Calculations on the (10-13) face of hexagonal CoMnGe [P63mc, #186] with r2SCAN yield a specific surface energy of 1.36 J/m2.
Calculations on AgIn6Sn [P-1] with r2SCAN yield a single-crystal elastic constant C24 of 6.5 GPa, a single-crystal elastic constant C25 of -1.8 GPa, a single-crystal elastic constant C26 of 0.3 GPa, a single-crystal elastic constant C34 of 1.5 GPa, a single-crystal elastic constant C35 of -1.2 GPa and a single-crystal elastic constant C36 of 0.1 GPa.
Calculations on Hf2TlC [P63/mmc] with PBEsol+SOC yield a resistivity ρ at 300 K of 12.0 μΩ-cm.
With r2SCAN+SOC, we obtain for tetragonal Ni12CoGe3 [P4/mmm, #123] a magnetic polarization J (spin only) of 0.37 T.
With r2SCAN, we obtain for orthorhombic SnAuCoSe3 [Cmcm, #63] an absolute local spin moment on Co including SOC of 0.82 Bohr magnetons.
Calculations on monoclinic Tl4Hg3S2 [C2/m, #12] with r2SCAN+rVV10 yield a Hg 5d electron count per atom (filled states) of 9.9, a centroid of the occupied Hg 5d PDOS (EF = 0) of -7.05 eV, a Tl 6s electron count per atom (filled states) of 1.8, a centroid of the occupied Tl 6s PDOS (EF = 0) of -5.37 eV, a Tl 6p electron count per atom (filled states) of 1.4 and a S 3p electron count per atom (filled states) of 4.6.
With mBJ, we obtain for orthorhombic LiK2RbGe2Si2 [Pnma, #62] a calculated Eg^dir − Eg (mBJ) of 0.02 eV.
Calculations on orthorhombic AlGa2IrSc3Ge2 [Amm2, #38] with r2SCAN yield a Fermi-level DOS projected onto Sc 3d orbitals (per eV per Sc atom) of 0.50, a Fermi-level DOS projected onto Ir 5d orbitals (per eV per Ir atom) of 0.17, a Fermi-level DOS projected onto Ga 4s orbitals (per eV per Ga atom) of 0.012, a Fermi-level DOS projected onto Ga 4p orbitals (per eV per Ga atom) of 0.12, a Fermi-level DOS projected onto Al 3p orbitals (per eV per Al atom) of 0.10 and a Fermi-level DOS projected onto Ge 4s orbitals (per eV per Ge atom) of 0.009.
With MACE-MPA-0 (machine-learned potential), we obtain for tetragonal Ru2YP2 [I4/mmm, #139] an average volume per atom of 15.9 A^3/atom.
Calculations on Al on Y's site next to Si on Y's site in cubic Y2O3 [Ia-3] with HSE06 (remark: the host may rearrange around Al_Y–Si_Y(+3)) yield a charge-state transition level (3+/2+) referenced to the VBM of 0.54 eV and a charge-state transition level (3+/2+) under the CBM of 5.12 eV.
With r2SCAN, we obtain for a statistically disordered mixed crystal of TixZn1−xNiSb (x = 0.5) [F-43m, #216] a ΔE_mix of -60.8 meV atom⁻¹, an interaction parameter of mixing Ω_mix of -0.730 eV per shared site, a net spin magnetization of 0.00 μB per atom, a mass density of 7.65 g cm⁻³ and a deviation from Vegard's law, (V − V_Vegard)/V_Vegard of 0.2 %.
With r2SCAN+SOC, we obtain for Ba2PtZrO6 [Fm-3m] a 900 K conductivity-to-relaxation-time ratio (undoped) of 0.00030 ×10¹⁸ per Ω m s.
Calculations on triclinic CuK3O3 [P-1, #2] with r2SCAN yield an E_hull of 0.0 meV atom⁻¹, a cohesive energy Ec of 3.37 eV/atom and a mass density of 3.20 g cm⁻³.
With r2SCAN, we obtain for tetragonal Pd3TiLa2As4 [P-4m2, #115] a saturation magnetisation μ_0M_s of 0.072 T and a Fermi-level spin polarization of 50 %.
With r2SCAN+rVV10, we obtain for the DyCl3 (021)/La2Zr2O7 (110) interface an interfacial work of separation of 0.82 J/m2, a minimum interfacial distance of 2.15 Å and an interfacial dipole of 2.25 eV.
Calculations on the Mg_Ga defect in tetragonal Ga3AgAs2Se2 [P-4m2, #115] (2f (0.5, 0.5, 0.26), growth limit minimizing the defect's ΔHf) with r2SCAN with HSE06 band edges yield an E_form at the VBM (q = 0) of 1.22 eV and an E_form at the VBM (q = -1) of 1.27 eV.
With r2SCAN with HSE06 band edges, we obtain for the O_i defect in triclinic Zr2ON2 [P1, #1] (growth conditions most conducive to defect formation) (remark: further charges may be stable) an energy of defect formation with the Fermi level at the gap centre of 2.35 eV.
Calculations on W on Ta's site in beta-TaON [P21/c] with HSE06 yield a charge-state transition level (+/0) referenced to the VBM of 2.38 eV, a charge-state transition level (+/0) under the CBM of 0.77 eV, a charge-state transition level (0/−) referenced to the VBM of 2.79 eV and a charge-state transition level (0/−) under the CBM of 0.36 eV.
With r2SCAN+rVV10, we obtain for the Ir2Si (001)/ThTe (110) interface an interfacial work of separation of 3.43 J/m2, a minimum interfacial distance of 2.66 Å and a ΔΦ (Ir2Si relative to ThTe) of 2.36 eV.
Calculations on tetragonal GaZn4Pt3La2 [P-4m2, #115] with r2SCAN yield an E_form of -0.80 eV/atom.
With r2SCAN, we obtain for the (331) face of cubic IrMoTi2 [Fm-3m, #225] a specific surface energy of 2.85 J/m2.
With r2SCAN+U shifted to the HSE06 gap, we obtain for tetragonal FeSrK2O4 [I-4, #82] an ordinary refractive index at 589 nm of 1.99 and an index of refraction along c at a wavelength of 589 nm of 1.73.
Calculations on hexagonal Ga3CoNd8 [P63mc, #186] with r2SCAN yield an average volume per atom of 27.7 A^3/atom.
With r2SCAN+U, we obtain for monoclinic CrScBi2O6 [P21/c, #14] a maximum sphere-projected spin moment of 2.44 Bohr magnetons, an average spin splitting within 1 eV below the valence band maximum of 0.042 eV, an average spin splitting in the lowest 1 eV of unoccupied states of 0.038 eV and an E(best non-AM order) − E(best AM order) of 0.4 meV per magnetic atom.